Computed values

| formula | symmetry | method | result |
|---|---|---|---|
| Cd2HfZrO6 | P4/mmm | SevenNet-l3i5 (machine-learned potential) | cell volume V 141.0 Å³; number of formula units Z 1 |
| AuAlTe<sub>2</sub> | No. 122 | HSE06 hybrid DFT | unit cell volume 479.7 Å³; number of atoms in the cell 16; volume per atom 29.98 Å³ |
| Zr<sub>2</sub>SnS<sub>2</sub>Se<sub>4</sub> | No. 156 | HSE06+D3(BJ) | cell volume V 208.1 Å³; number of formula units Z 1 |
| SnS<sub>2</sub> | No. 227 | PET-MAD-S 1.6+D3(BJ) (machine-learned potential) | conventional cell volume 1107 Å³; number of formula units Z 16 |